Simulation summary

Task: estimate the PET-OMat-S (machine-learned potential) result for trigonal NaSbTe$_{2}$ (P3m1, trigonal).
Answer: volume of the conventional unit cell (4 atoms) 164.3 Å³

Task: estimate the r²SCAN+rVV10 result for triclinic Sb$_{2}$SiSe$_{7}$ (P1, triclinic).
Answer: cell volume (80 atoms) 2305 Å³

Q: What does r2SCAN give for monoclinic Cr$_{3}$MgNa$_{4}$O$_{12}$ (C2/c, monoclinic)?
A: The unit cell volume (Z = 4) is 1043 Å³ and the volume per atom is 13.04 Å³.

Q: What does PET-MAD-S 1.6 (machine-learned potential) give for monoclinic Y$_{2}$SSe$_{2}$ (C2/m, monoclinic)?
A: The unit cell volume (Z = 4) is 553.5 Å³ and the volume per atom is 27.67 Å³.

Task: estimate the LDA result for orthorhombic InGaPSb (Pmm2, orthorhombic).
Answer: volume of the unit cell 104.9 Å³, number of formula units Z 1 and volume per atom 26.23 Å³

Task: estimate the LDA result for hexagonal Pb$_{2}$SiC (P$\bar{6}$m2, hexagonal).
Answer: unit cell volume 99.57 Å³ and number of atoms in the cell 4

Task: estimate the BEEF-vdW result for monoclinic VPbO$_{3}$ (P2$_{1}$/m, monoclinic).
Answer: unit cell volume 163.5 Å³ and number of formula units Z 2

Task: estimate the r2SCAN result for GdYbAg2 (Fm-3m).
Answer: unit cell volume 383.8 Å³ and number of formula units Z 4

Task: estimate the r²SCAN+rVV10 result for K2Ti6O12S (C2/m).
Answer: volume of the conventional unit cell (84 atoms) 1262 Å³

Q: What does PET-MAD-S 1.6 (machine-learned potential) give for HfZrO4 (P21/c)?
A: The cell volume V (12 atoms) is 152.3 Å³ and the volume per atom is 12.69 Å³.

Q: What does optB88-vdW give for tetragonal Zn$_{4}$O$_{3}$S (I$\bar{4}$2m, tetragonal)?
A: The volume of the unit cell is 224.3 Å³, the number of formula units Z is 2 and the volume per atom is 14.02 Å³.

Q: What does HSE03 give for rhombohedral Zr$_{2}$Ta$_{3}$TiN$_{6}$ (R32, rhombohedral)?
A: The unit cell volume (hexagonal axes, 36 atoms) is 386.8 Å³.

Q: What does PET-OMAD-S (machine-learned potential) give for orthorhombic TiHfSi$_{4}$ (Amm2, orthorhombic)?
A: The cell volume V is 178.9 Å³ and the number of formula units Z is 2.

Q: What does SOGGA give for monoclinic Zn$_{4}$CdS$_{2}$Te$_{3}$ (Cm, monoclinic)?
A: The unit cell volume is 499.0 Å³ and the number of formula units Z is 2.

Task: estimate the PBE result for Ba4PbSn5O15 (P4/mmm).
Answer: unit cell volume (25 atoms) 360.3 Å³

Q: What does EAM (force field) give for orthorhombic Al$_{2}$Cu$_{2}$PtAg$_{3}$ (Fmmm, orthorhombic) (remark: doubtful: it relaxed to a cell whose proportions differ from the given one's by over 8%)?
A: The unit-cell volume is 488.8 Å³ and the number of atoms in the cell is 32.

Q: What does PET-OMat-S (machine-learned potential) give for wurtzite CdS (P63mc)?
A: The unit cell volume is 104.7 Å³ and the number of formula units Z is 2.

Q: What does SCAN give for Ti2AlC (R3m)?
A: The unit cell volume (hexagonal axes) is 166.0 Å³, the number of atoms in the cell is 12 and the volume per atom is 13.83 Å³.

Q: What does r2SCAN give for tetragonal Pt$_{4}$Sr$_{2}$Si$_{2}$As (I$\bar{4}$m2, tetragonal)?
A: The unit cell volume (Z = 2) is 357.7 Å³.

Q: What does r2SCAN give for hexagonal AlB$_{2}$ (P6/mmm, hexagonal)?
A: The cell volume V (Z = 1) is 25.27 Å³ and the volume per atom is 8.422 Å³.

Q: What does r²SCAN+rVV10 give for rhombohedral U$_{3}$Tl$_{3}$LiSe$_{8}$ (R$\bar{3}$m, rhombohedral)?
A: The unit cell volume (hexagonal axes, Z = 3) is 1350 Å³ and the volume per atom is 30.01 Å³.

Task: estimate the PET-OMAD-S (machine-learned potential) result for rhombohedral Mo$_{2}$C (R$\bar{3}$m, rhombohedral).
Answer: conventional cell volume (hexagonal axes, Z = 3) 108.7 Å³

Q: What does r2SCAN give for LuNiGa2 (Cmcm)?
A: The unit cell volume is 259.7 Å³ and the number of atoms in the cell is 16.

Q: What does SevenNet-l3i5 (machine-learned potential) give for rhombohedral SnPbSTe (R3m, rhombohedral)?
A: The unit cell volume (hexagonal axes, 12 atoms) is 355.6 Å³.

Q: What does PBEsol give for trigonal NiGe$_{4}$ (P3$_{1}$21, trigonal)?
A: The unit cell volume is 245.4 Å³ and the number of atoms in the cell is 15.

Q: What does LDA give for cubic SnTiSrBaO$_{6}$ (F$\bar{4}$3m, cubic)?
A: The unit-cell volume (Z = 4) is 501.9 Å³.

Task: estimate the PBEsol result for ScAl7N8 (P3m1).
Answer: volume of the conventional unit cell (16 atoms) 174.3 Å³

Task: estimate the MACE-MPA-0 (machine-learned potential) result for tetragonal AgLa$_{2}$LiO$_{2}$Se$_{2}$ (P$\bar{4}$m2, tetragonal).
Answer: volume of the conventional unit cell (8 atoms) 157.1 Å³

Task: estimate the PBE result for hexagonal La$_{3}$LiSb$_{2}$Te$_{3}$ (P6$_{3}$/mcm, hexagonal).
Answer: unit cell volume (18 atoms) 521.3 Å³

Q: What does PBEsol give for monoclinic TiVZr$_{2}$Si$_{4}$ (Pm, monoclinic)?
A: The unit cell volume is 124.5 Å³ and the number of formula units Z is 1.

Q: What does MACE-MPA-0 (machine-learned potential) give for Pb5STe4 (R-3m)?
A: The unit cell volume (hexagonal axes) is 1012 Å³, the number of atoms in the cell is 30 and the volume per atom is 33.72 Å³.

Q: What does PBEsol give for cubic Zn$_{5}$Sr (F$\bar{4}$3m, cubic)?
A: The unit cell volume (24 atoms) is 437.8 Å³.